Calculated properties

At the r²SCAN with spin–orbit coupling level, Ba₂NbO₆Rh (space group P6₃/mmc, no. 194) shows a valence spin splitting of 0.00 meV, a valence spin splitting coefficient α of 0.00 eV Å, a conduction spin splitting of 0.00 meV and a conduction spin splitting coefficient α of 0.00 eV Å.
At the r²SCAN with spin–orbit coupling level, Br₃Y (space group R3̄, no. 148) shows a valence spin splitting of 0.00 meV, a valence spin splitting coefficient α of 0.00 eV Å, a conduction spin splitting of 0.00 meV and a conduction spin splitting coefficient α of 0.00 eV Å.
At the r²SCAN with spin–orbit coupling level, BrClRh₂Te₂ (space group Cm, no. 8) shows a valence spin splitting of 41 meV, a valence spin splitting coefficient α of 0.32 eV Å and a conduction spin splitting of 7 meV.
According to r²SCAN with spin–orbit coupling, CaFrH₃ (space group Pm3̄m, no. 221) has a valence spin splitting of 0.00 meV, a valence spin splitting coefficient α of 0.00 eV Å, a conduction spin splitting of 0.00 meV and a conduction spin splitting coefficient α of 0.00 eV Å.
At the r²SCAN with spin–orbit coupling level, C₂H₅N₃OS (space group P2₁/c, no. 14) shows a valence spin splitting of 0.00 meV, a valence spin splitting coefficient α of 0.00 eV Å, a conduction spin splitting of 0.00 meV and a conduction spin splitting coefficient α of 0.00 eV Å.
According to r²SCAN with spin–orbit coupling, Ca₄K₂O₁₆Si₄U (space group P1̄, no. 2) has a valence spin splitting of 0.00 meV, a valence spin splitting coefficient α of 0.00 eV Å, a conduction spin splitting of 0.00 meV and a conduction spin splitting coefficient α of 0.00 eV Å.
At the r²SCAN with spin–orbit coupling level, Na3GaH6 (space group Cmc21) shows a valence spin splitting of 0.00 meV and a conduction spin splitting of 6 meV.
At the r²SCAN with spin–orbit coupling level, As₄Ba₄Ge (space group P4₂/nmc, no. 137) shows a valence spin splitting of 0.00 meV, a valence spin splitting coefficient α of 0.00 eV Å, a conduction spin splitting of 0.00 meV and a conduction spin splitting coefficient α of 0.00 eV Å.
At the r²SCAN with spin–orbit coupling level, HgS (space group P6₃/m, no. 176) shows a valence spin splitting of 0.00 meV, a valence spin splitting coefficient α of 0.00 eV Å, a conduction spin splitting of 0.00 meV and a conduction spin splitting coefficient α of 0.00 eV Å.
At the r²SCAN with spin–orbit coupling level, CuGaMo2O8 (space group C2/c) shows a valence spin splitting of 0.00 meV, a valence spin splitting coefficient α of 0.00 eV Å, a conduction spin splitting of 0.00 meV and a conduction spin splitting coefficient α of 0.00 eV Å.
At the r²SCAN with spin–orbit coupling level, RbKTe (space group Pnma) shows a valence spin splitting of 0.00 meV, a valence spin splitting coefficient α of 0.00 eV Å, a conduction spin splitting of 0.00 meV and a conduction spin splitting coefficient α of 0.00 eV Å.
At the r²SCAN with spin–orbit coupling level, CsNaO₃Ti (space group Cmcm, no. 63) shows a valence spin splitting of 0.00 meV, a valence spin splitting coefficient α of 0.00 eV Å, a conduction spin splitting of 0.00 meV and a conduction spin splitting coefficient α of 0.00 eV Å.